Crystal & Space group & System & Method & Single-grain lattice thermal conductivity κ$_{l}$ (a axis, 100 nm grain) [W/(m K)] & Single-grain lattice thermal conductivity κ$_{l}$ (b axis, 100 nm grain) [W/(m K)] & Phonon thermal conductivity in the c direction inside one 100 nm grain [W/(m K)] \\
\hline
CaSe$_{2}$ & I4/mcm & at T = 300 K & r²SCAN & 2.7 & 2.7 & 2.1 \\